Within r2SCAN+rVV10, monoclinic rubidium protactinium uranium arsenide Rb3Pa2UAs6 in C2/m, no. 12 is found to have a magnitude of the U spin magnetic moment with spin-orbit coupling of 1.40 Bohr magnetons and a total spin magnetic moment with spin-orbit coupling of 0.94 μB per formula unit.
Ti on Nb's site in fergusonite LuNbO4 in C2/c was studied in r2SCAN with HSE06 band edges, where its PL band width W(300 K) for electron capture by the 0 state equals 0.66 eV.